Simulation summary

According to DFT-HSE06, Cs2RbCa2VMo2O12 (C2/c) (temperature: 300) has a lattice thermal conductivity along c at 300 K by the Boltzmann equation in HSE06 of 0.72 W/(m K).